Simulation summary

With PBEsol, we obtain for a (110) slab of tetragonal ZrMgN2 (space group I4_1/amd, tetragonal) (7.9 Å film) a surface energy σ of 2.7 J/m².
Calculations on a (013) slab of orthorhombic Ru2Si (space group Pnma, orthorhombic) with r2SCAN yield a surface energy σ of 2.3 J/m².
Calculations on the (101) surface of VNi8 (space group I4/mmm) (9.4 Å film) with MACE-MPA-0 (machine-learned potential) yield a surface energy σ of 2.8 J/m².
Calculations on the (100) surface of TiTa2O6 (space group P42/mnm) (ending in 3 O over TiTa2) with r2SCAN yield a surface energy σ of 1.1 J/m².
Calculations on a (100) slab of cubic KF (space group Fm-3m, cubic) with r2SCAN yield a surface energy σ of 0.2 J/m².
With r2SCAN, we obtain for a (100) slab of monoclinic Ga16PtSr7Te16Se16 (space group P2, monoclinic) a surface energy σ of 0.3 J/m².
With r2SCAN, we obtain for a (121) slab of triclinic Ba3Ge2B6O16 (space group P-1, triclinic) a surface energy σ of 0.7 J/m².
With r2SCAN, we obtain for a (001) slab of tetragonal Pd2CaGe2 (space group I4/mmm, tetragonal) (terminated by a half-occupied layer of Ca, with Ge beneath) a surface energy σ of 1.1 J/m².
Calculations on a (110) slab of tetragonal CdTe (space group P4_2/mnm, tetragonal) (8.4 Å film) with PET-MAD-S 1.6 (machine-learned potential) yield a surface energy σ of 0.9 J/m².
With r2SCAN, we obtain for a (01-12) slab of rhombohedral Sn2Ag2Mg2Ca (space group R-3m, rhombohedral) (terminated by a half-occupied layer of Ca, with Ag beneath) a surface energy σ of 0.9 J/m².
Calculations on a (01-18) slab of rhombohedral BiSbTe3 (space group R3m, rhombohedral) with r2SCAN+rVV10 yield a surface energy σ of 0.3 J/m².
With r2SCAN+U, we obtain for the (101) surface of Ca5MnO6 (space group C2/m) (ending in Ca5MnO6 over Ca5MnO6) a surface energy σ of 0.8 J/m².
Calculations on the (100) surface of Ca3Al2Sb4 (space group Pnnm) with r2SCAN yield a surface energy σ of 0.5 J/m².
Calculations on the (103) surface of ThRuSi3 (space group I4mm) with r2SCAN yield a surface energy σ of 1.7 J/m².
With r2SCAN+U, we obtain for a (11-20) slab of rhombohedral Ru3CuO12 (space group R3c, rhombohedral) (remark: perhaps lowered by a distortion) a surface energy σ of 0.1 J/m².
With r2SCAN+rVV10, we obtain for a (001) slab of orthorhombic Ga3Te2Se (space group Cmcm, orthorhombic) a surface energy σ of 0.1 J/m².